{"formula": "BiNaTe2", "sg": "Fdd2", "xc": "MACE-MPA-0 (machine-learned potential)", "cell volume [Å³]": 1098, "number of atoms in the cell": 32}
{"formula": "Nb3Ru", "sg": "P4/mmm", "xc": "GGA-PBEsol", "cell volume [Å³]": 65.12, "number of formula units Z": 1}
{"formula": "Mg5Pd4Rh", "sg": "P4/mmm", "xc": "r²SCAN", "cell volume [Å³]": 154.6, "number of atoms in the cell": 10}
{"formula": "Au3Rh2Y3", "sg": "P-62m", "xc": "r²SCAN", "cell volume [Å³]": 165.3, "number of atoms in the cell": 8, "volume per atom [Å³]": 20.66}
{"formula": "tetragonal BaO3Pb", "sg": "I4/mcm", "xc": "MACE-MPA-0 (machine-learned potential)", "cell volume [Å³]": 328.2, "number of atoms in the cell": 20, "volume per atom [Å³]": 16.41}
{"formula": "Nb2VMoC4", "sg": "R3m", "xc": "BEEF-vdW", "cell volume (hexagonal axes, 24 atoms) [Å³]": 252.4}
{"formula": "CNaO7PSn", "sg": "P21/m", "xc": "r²SCAN", "cell volume [Å³]": 296.8, "number of formula units Z": 2, "volume per atom [Å³]": 13.49}
{"formula": "Ga2STe", "sg": "P4/mmm", "xc": "PET-OMat-S (machine-learned potential)", "cell volume [Å³]": 90.32, "number of formula units Z": 1}
{"formula": "GeSiZr2", "sg": "Pmn21", "xc": "r²SCAN", "cell volume [Å³]": 145.7, "number of formula units Z": 2}
{"formula": "Al2Mg2Se5", "sg": "P-3m1", "xc": "r2SCAN+D3(BJ)", "cell volume [Å³]": 206.3, "number of atoms in the cell": 9}
{"formula": "Al2BaCsSi2", "sg": "P-3m1", "xc": "r²SCAN", "cell volume [Å³]": 181.9, "number of atoms in the cell": 6}
{"formula": "Ir2O12W3", "sg": "Cmm2", "xc": "r²SCAN", "cell volume [Å³]": 396.4, "number of atoms in the cell": 34, "volume per atom [Å³]": 11.66}